Within r2SCAN+U, chromium antimonate (CrSbO$_4$) (Cmmm) is found to have a convex hull distance ΔE$_{hull}$ of 10 meV/atom, a ρ$_{calc}$ of 6.09 g/cm³ and a DFT+SOC formation energy of -1.980 eV per atom.